Calculated properties

LiMgBP₂ (P4̄2m, No. 111) by a learned potential, on a structure that the potential relaxed and DFT didn't => volume after relaxation with a machine-learning interatomic potential instead of DFT 18.43 Å³/atom, formation energy from a machine-learning potential on its own relaxed structure without DFT relaxation -0.347 eV per atom, MLP-predicted formation energy with respect to competing phases for a structure relaxed by the MLP only, without DFT 397 meV/atom